Computed values

According to HSE06 hybrid DFT, trigonal Ba₃SrNb₂O₉ (space group P-3m1) has a lowest optical phonon frequency at Γ (imaginary shown as negative) of -86.54 cm⁻¹. At the HSE06 hybrid DFT level, tetragonal ordered BeSn₀.₅Ge₀.₅As₂ (space group I-4) shows a lowest optical phonon frequency at Γ (imaginary shown as negative) of 93.30 cm⁻¹. According to MACE-MPA-0 (machine-learned potential), tetragonal LaAgOSe (space group P4/nmm) (uniaxial strain ∥ [001]: +2%) has a lowest optical phonon frequency at Γ (imaginary shown as negative) of 37.00 cm⁻¹. According to r2SCAN+D3(BJ), monoclinic MgAu₂F₈ (space group C2/m) (under biaxial strain of -4.5% in the (001) plane) has a lowest optical phonon frequency at Γ (imaginary shown as negative) of -49.74 cm⁻¹. At the vdW-DF2 level, orthorhombic BeCdZn₂S₄ (space group Amm2) shows a lowest optical phonon frequency at Γ (imaginary shown as negative) of 42.23 cm⁻¹. At the r2SCAN meta-GGA level, MgO (space group P42/mnm) shows a lowest optical phonon frequency at Γ (imaginary shown as negative) of 108.9 cm⁻¹. According to HSE06 hybrid DFT, hexagonal ZnTe (space group P6₃mc) (2 GPa) has a lowest optical phonon frequency at Γ (imaginary shown as negative) of 26.19 cm⁻¹. At the PET-OMAD-S (machine-learned potential) level, Ga3BNSb3 (space group Amm2) shows a lowest optical phonon frequency at Γ (imaginary shown as negative) of 60.54 cm⁻¹. According to SevenNet-l3i5 (machine-learned potential), hexagonal MgZrNi (space group P-62m) (remark: doubtful: it relaxed to a cell whose proportions differ from the given one's by over 8%) has a lowest optical phonon frequency at Γ (imaginary shown as negative) of 59.80 cm⁻¹. At the B3LYP level, tetragonal ordered GaAs₀.₂₅P₀.₂₅Sb₀.₅ (space group I-4) (uniaxial strain ∥ [100]: +1.5%, transverse dimensions constant) shows a lowest optical phonon frequency at Γ (imaginary shown as negative) of 75.42 cm⁻¹. At the DFT (PBEsol) level, tetragonal ordered InP₀.₂₅Sb₀.₇₅ (space group I-42m) shows a lowest optical phonon frequency at Γ (imaginary shown as negative) of 40.86 cm⁻¹. According to HSE12, orthorhombic Zr₂Fe₂Al (space group Immm) (uniaxial strain ∥ [100]: -1.5%) has a lowest optical phonon frequency at Γ (imaginary shown as negative) of 134.9 cm⁻¹. According to r2SCAN meta-GGA, YSc3O8 (space group Cm) (+1.6% biaxial strain in the (010) plane, other dimensions held) has a lowest optical phonon frequency at Γ (imaginary shown as negative) of 148.1 cm⁻¹, an average high-frequency dielectric constant of 4.326 and an orientationally averaged refractive index in the long-wavelength limit of 2.080. According to PBE0-1/3, rhombohedral LiThNSe (space group R-3m) (+6.75% [11-20]/[1-100] shear strain) has a lowest optical phonon frequency at Γ (imaginary shown as negative) of 84.74 cm⁻¹. At the SevenNet-0 (machine-learned potential) level, cubic LiCa₄Al₃N₆ (space group Im-3m) shows a lowest optical phonon frequency at Γ (imaginary shown as negative) of -133.0 cm⁻¹. At the DFT (PBEsol) level, H₄NF-III (+1.5% [110]/[001] shear strain) shows a lowest optical phonon frequency at Γ (imaginary shown as negative) of 232.4 cm⁻¹. At the DFT (PBEsol) level, tetragonal LaTaPO (space group P4/nmm) shows a lowest optical phonon frequency at Γ (imaginary shown as negative) of 61.32 cm⁻¹. According to MACE-MPA-0 (machine-learned potential), orthorhombic Sr₄PdAu₃ (space group Pmm2) has a lowest optical phonon frequency at Γ (imaginary shown as negative) of 32.98 cm⁻¹. At the SevenNet-l3i5 (machine-learned potential) level, orthorhombic ordered Ga₀.₂₅Al₀.₇₅Sb₀.₇₅As₀.₂₅ (space group Pmm2) (under biaxial strain of +1.5% in the (100) plane) shows a lowest optical phonon frequency at Γ (imaginary shown as negative) of 57.78 cm⁻¹. According to PET-OMat-S (machine-learned potential), L12 Ni3Ge (space group Pm-3m) (+1.6% uniaxial strain along [111]) has a lowest optical phonon frequency at Γ (imaginary shown as negative) of 154.8 cm⁻¹. According to DFT (PBEsol), rhombohedral ordered Al₀.₅Ga₀.₅ (space group R-3m) (under biaxial strain of -1% in the (0001) plane) (remark: doubtful: the k-mesh, or the interpolation on it, may be too coarse) has a lowest optical phonon frequency at Γ (imaginary shown as negative) of 90.85 cm⁻¹. At the r2SCAN meta-GGA level, orthorhombic BaCd₂O₃ (space group Immm) shows a lowest optical phonon frequency at Γ (imaginary shown as negative) of -171.0 cm⁻¹. According to r2SCAN meta-GGA, tetragonal PbO₂ (space group I4₁/amd) (under biaxial strain of +1.5% in the (100) plane) has a lowest optical phonon frequency at Γ (imaginary shown as negative) of 88.09 cm⁻¹. According to DFT-LDA, orthorhombic SnO (space group Pca2₁) has a lowest optical phonon frequency at Γ (imaginary shown as negative) of 78.80 cm⁻¹. According to DFT (PBEsol), Ta2Nb3 (space group Fmmm) has a lowest optical phonon frequency at Γ (imaginary shown as negative) of 53.87 cm⁻¹. According to rigid-ion Morse (force field), Zn5NiO6 (space group C2/m) (+1.5% shear strain between [100] and [010]) has a lowest optical phonon frequency at Γ (imaginary shown as negative) of 154.0 cm⁻¹. At the MACE-MPA-0 (machine-learned potential) level, tetragonal NbPt₆Ga (space group P4/mmm) shows a lowest optical phonon frequency at Γ (imaginary shown as negative) of 73.77 cm⁻¹. At the SevenNet-l3i5 (machine-learned potential) level, LaZrCo2Si2 (space group P-3m1) (-3% biaxial strain in the (0001) plane, other dimensions held) shows a lowest optical phonon frequency at Γ (imaginary shown as negative) of 94.60 cm⁻¹. At the r2SCAN meta-GGA level, trigonal K₄SeSO₆ (space group P3m1) (under biaxial strain of -2% in the (0001) plane) shows a lowest optical phonon frequency at Γ (imaginary shown as negative) of -60.21 cm⁻¹, an average high-frequency dielectric constant of 2.480, an orientationally averaged refractive index in the long-wavelength limit of 1.575 and a double refraction (ne − no) of -0.041. At the PET-OMat-S (machine-learned potential) level, orthorhombic Ti₂W₂C₃ (space group Imm2) shows a lowest optical phonon frequency at Γ (imaginary shown as negative) of 111.3 cm⁻¹. According to r2SCAN meta-GGA, ZnCdBr4 (space group P2221) has a lowest optical phonon frequency at Γ (imaginary shown as negative) of 26.28 cm⁻¹, an average high-frequency dielectric constant of 3.281 and an orientationally averaged refractive index in the long-wavelength limit of 1.811. At the HSE06+D3 level, HP1-SiS2 (space group P21/c) (at 8 GPa) shows a lowest optical phonon frequency at Γ (imaginary shown as negative) of 102.9 cm⁻¹.